Computed values

Formula & Space group & Theory & Remark & Result \\
\hline
fluorite-type gold dialuminide & - & WC & - & unit-cell volume 217.9 Å³; number of formula units Z 4; volume per atom 18.16 Å³ \\
tetragonal Fr2RbBiH5F & I4mm, No. 107 & HSE06 hybrid DFT & - & volume of the conventional unit cell 497.6 Å³; number of formula units Z 2; volume per atom 24.88 Å³ \\
cubic K3SbTe3 & P2_13, No. 198 & r2SCAN meta-GGA & - & volume of the unit cell 1144 Å³; number of formula units Z 4 \\
tetragonal YVMnGe2 & I-4m2, No. 119 & r2SCAN meta-GGA & - & unit cell volume 179.8 Å³; number of atoms in the cell 10 \\
tetragonal MgLa2SiO6 & I4/m, No. 87 & r2SCAN meta-GGA & - & cell volume V 220.5 Å³; number of formula units Z 2 \\
trigonal CdMg2O3 & P3m1, No. 156 & MACE-MPA-0 (machine-learned potential) & - & unit cell volume 82.35 Å³; number of atoms in the cell 6 \\
NbMo3S8 & Pmm2 & GFN1-xTB (tight binding) & doubtful: it relaxed to a cell whose proportions differ from the given one's by over 8% & unit-cell volume (12 atoms) 207.9 Å³ \\
cubic Sn5Si3 & P-43m, No. 215 & DFT (PBEsol) & - & unit cell volume 230.4 Å³; number of formula units Z 1 \\
orthorhombic V5Ru3 & Cmmm, No. 65 & HSE12 & - & unit-cell volume (Z = 2) 206.9 Å³ \\
hexagonal RbHg(CO3)F & P-6, No. 174 & r2SCAN meta-GGA & - & cell volume 112.0 Å³; number of atoms in the cell 7; volume per atom 16.00 Å³ \\
monoclinic Cu3Ag & P2_1/m, No. 11 & r2SCAN meta-GGA & - & volume of the unit cell (8 atoms) 103.7 Å³; volume per atom 12.96 Å³ \\
rhombohedral Hg7Se5Te2 & R3m, No. 160 & Stillinger-Weber (force field) & - & unit cell volume (hexagonal axes, Z = 3) 1246 Å³ \\